Computed values

DFT-r2SCAN predicts that cubic NbCoCu4 (space group #216) (remark: doubtful: a missing or small moment may come from starting with too little spin, or none) has a unit-cell volume (Z = 4) of 294.3 Å³.
DFT-PBE predicts that orthorhombic Pd5In3 (space group #55) has a unit cell volume (16 atoms) of 276.3 Å³ and a volume per atom of 17.27 Å³.
MS2 predicts that spinel magnesium chromite has a cell volume (56 atoms) of 577.4 Å³.
r²SCAN0 predicts that tetragonal AuGaTe2 (space group #122) has a unit cell volume (Z = 4) of 470.8 Å³.
LAK predicts that Mg5Pb (space group R32) has a cell volume V (hexagonal axes, 18 atoms) of 426.6 Å³ and a volume per atom of 23.70 Å³.
r²SCAN+rVV10 predicts that orthorhombic Cs5RuO4F2 (space group #38) has a unit cell volume of 603.4 Å³ and a number of formula units Z of 2.
DFT-r2SCAN predicts that orthorhombic LuNiPb (space group #62) has a cell volume (Z = 4) of 240.8 Å³.
B3PW91 predicts that BeSnPAs (space group Cc) has a cell volume of 336.1 Å³ and a number of atoms in the cell of 16.
DFT-r2SCAN gives tetragonal Ge5C (space group #119) a unit-cell volume (12 atoms) of 226.6 Å³.
r²SCAN+rVV10 gives Ga2V3O8 (space group R-3m) a unit cell volume (hexagonal axes) of 411.1 Å³ and a number of formula units Z of 3.
DFT-PBEsol predicts that triclinic Fe3Co6Ni2Pd4 (space group #1) has a volume of the unit cell of 178.1 Å³ and a number of formula units Z of 1.
DFT-r2SCAN predicts that triclinic CsScHfO4 (space group #2) has a conventional cell volume of 250.6 Å³, a number of formula units Z of 2 and a volume per atom of 17.90 Å³.